Calculated properties

Crystal; Space group; Method; Energy above the convex hull [meV atom⁻¹]; Electronic density of states at the Fermi level N(E_F) [per eV per atom]; Sommerfeld constant without mass enhancement [mJ/(mol K²)]; D_calc [g/cm3]; ΔH_f (incl. SOC) [eV atom⁻¹]
Ac2ZnFeO6; C2/m; r2SCAN+U; 0.0; 0.12; 2.7; 8.91; -2.724